Computed values

[r2SCAN] Fr2AsOF5 (I4mm): B/G = 3.05, vl = 2.18 km s⁻¹, shear sound velocity = 1.04 km s⁻¹, mean sound speed = 1.17 km s⁻¹, Debye temperature (ΘD) = 125 K, minimum lattice thermal conductivity = 0.30 W/m-K
[vdW-DF2] 2H-niobium(IV) sulfide (No. 194): density of states within about 0.4 eV of the Fermi energy = 0.751 states/eV per atom
[r2SCAN] PtGe deposited on AlAs(001): interface energy E_int = 0.482 J/m²
[r2SCAN] SrIrGa3 (No. 107): Sr 4d partial density of states at the Fermi level per eV per Sr atom = 0.41, Ir 5d partial density of states at the Fermi level per eV per Ir atom = 0.56, Ga 4s partial density of states at the Fermi level per eV per Ga atom = 0.050, Ga 4p partial density of states at the Fermi level per eV per Ga atom = 0.37
[r2SCAN+U+rVV10] NiFe2I8 (C2/m): energy above the hull (EAH) = 92 meV per atom, density = 4.86 g/cm^3, SOC-corrected formation energy = -0.211 eV per atom
[r2SCAN] amorphous silicon-hydrogen (58 at.% Si and 42 at.% H, ρ = 1.839 g/cm³) (remark: a learned potential made the glass): dielectric constant κ (static) = 8.904
[r2SCAN+D3(BJ)] Ga3PSb2 (P3m1), at 1 GPa: density of states within about 0.2 eV of the Fermi energy = 0.029 states/eV per atom
[r2SCAN] Mn2PdPt9 (No. 123): relative change in magnetic moment per unit volumetric strain, (dM/M)/(dV/V) = 0.43, K = 233 GPa
[r2SCAN] LaMgIrO6 (No. 149): main component Vzz of the EFG tensor at La = -6.70 ×10²¹ V/m², quadrupole asymmetry parameter for lanthanum = 0.00, absolute value of the nuclear quadrupole coupling constant of lanthanum = 33.3 MHz, highest ν_NQR(La) = 7.15 MHz, main component Vzz of the EFG tensor at Mg = 0.28 ×10²¹ V/m², quadrupole asymmetry parameter for magnesium = 0.00
[r2SCAN+rVV10] C13H8AgF3N4O3S2 (No. 2): modulus of rigidity (G) = 9.0 GPa, Young's modulus (Y) = 24.1 GPa, Poisson's ratio = 0.33, density = 2.20 g/cm^3, K = 15.5 GPa, universal anisotropy = 23
[r2SCAN+U] BaTaV2O8 (No. 1): C44 = 33.6 GPa, C55 = 17.9 GPa, C66 = 16.6 GPa, C14 = -8.2 GPa, C15 = -4.1 GPa, C16 = 5.2 GPa
[r2SCAN+U+rVV10] Rb2Cu2Cl5 (Ima2): mean net atomic charge of Rb from Bader analysis = 0.86 e, mean net atomic charge of Cu from Bader analysis = 0.82 e, mean net atomic charge of Cl from Bader analysis = -0.67 e
[r2SCAN] FePd2Au2 (No. 139) (remark: the magnetic order is undecided): site magnetic moment (max.) = 3.43 μ_B, saturation magnetization = 0.00 T, magnitude of the spin polarisation P at the Fermi energy = 0.00 %, FM stabilisation energy against the most favourable competing order = -3 meV per magnetic atom
[r2SCAN+rVV10 with HSE06 band edges] PtS2 (R-3m), Cr on Pt's site (remark: further charges may be stable): number of unpaired electrons in the -1 charge state = 3
[r2SCAN] YSi3 (I4/mmm) (remark: metallic, and in good metals electrons carry most of the heat): electronic thermal conductivity from the Wiedemann–Franz law at 300 K = 19 W/m-K, B/G = 1.79, vl = 6.30 km s⁻¹, shear sound velocity = 3.57 km s⁻¹, mean sound speed = 3.96 km s⁻¹, Debye temperature (ΘD) = 453 K, minimum lattice thermal conductivity = 1.1 W/m-K
[rVV10] Ti2ZnCl4 (No. 12), pressure: 2 GPa (remark: doubtful: the k-mesh, or the interpolation on it, may be too coarse): lowest optical phonon frequency at Γ (imaginary shown as negative) = 32.46 cm-1
[PBEsol+DMFT] Hf5VRu4(1 1 0) surface (No. 123), 4.5 Å thick film (remark: not the ground state): maximum long-time d-shell magnetic moment in the paramagnetic phase = 0.572 μ_B, largest unscreened (instantaneous) d-shell local moment = 2.083 μ_B, quasi-particle mass in units of the bare band mass = 1.144
[r2SCAN+rVV10] Cu3Au(111) bonded to Na2O(110) (remark: this method failed a lab check: a work of adhesion's change between two substrates): ideal work of separation = 1.12 J/m², work of adhesion (limited to the metal's work of cohesion) = 1.12 J/m², equilibrium wetting angle θeq = 108 deg
[r2SCAN] Sn5Ge10Pb (No. 156), (0001)-plane biaxial strain: -2%: strain perpendicular to the (0001) plane = 0.886 %
[r2SCAN] Gd6MoO12 (No. 148), temperature: 300 K: cutoff frequency for 50% of the phonon heat transport = 45 cm-1, cutoff frequency for 90% of the phonon heat transport = 139 cm-1
[r2SCAN] Ni7Ga (Fm-3m): density = 9.23 g/cm^3
[r2SCAN] AgCu3Al2 (No. 65): lowest optical phonon frequency at Γ (imaginary shown as negative) = 96.84 cm-1
[r2SCAN] Al2(B3O7)(OH) (No. 62): calculated band gap = 6.19 eV
[HISS+SOC] Fr2VOF5(1 0 0) surface (No. 107), 6.3 Å thick film: calculated Eg (direct) = 5.798 eV
[r2SCAN with HSE06 band edges] Al2CS (No. 122), substitutional Si impurity at the Al site (Si_Al), at the defect's most favorable μ limit: formation energy with the Fermi level at midgap = 0.40 eV
[r2SCAN] Sc3ZrAl8 (R3m): average Bader volume of Sc = 12.7 Å^3, average Bader volume of Zr = 18.4 Å^3, average Bader volume of Al = 19.7 Å^3
[r2SCAN+rVV10] NaSrI3 (No. 174): me* = 0.79 mₑ
[r2SCAN] Y4GaAsSe2 (No. 10): main component Vzz of the EFG tensor at Ga = 7.15 ×10²¹ V/m², quadrupole asymmetry parameter for gallium = 0.11, absolute value of the nuclear quadrupole coupling constant of gallium = 29.6 MHz, highest ν_NQR(Ga) = 14.8 MHz, main component Vzz of the EFG tensor at As = 2.07 ×10²¹ V/m², quadrupole asymmetry parameter for arsenic = 0.32
[r2SCAN+rVV10] PbBi2Po2S2 (No. 166): bulk elastic modulus = 38 GPa
[r2SCANh] ordered Cd0.5Hg0.5S (No. 156), 2/2 SL: calculated band gap = 1.08 eV
[r2SCAN+U+rVV10] KMo2Br11 (No. 2): mean net atomic charge of K from Bader analysis = 0.87 e, mean net atomic charge of Mo from Bader analysis = 1.74 e, mean net atomic charge of Br from Bader analysis = -0.39 e
[r2SCAN] Ni5RuRh6 (No. 65): plasma frequency = 4.85 eV, r.m.s. Fermi speed = 3.39 ×10⁵ m/s, ρλ = 7.72 ×10⁻¹⁶ Ω m², ħω_p,min = 4.54 eV, maximum plasma energy ħω_p = 5.09 eV, ρλ product along the best axis = 7.17 ×10⁻¹⁶ Ω m²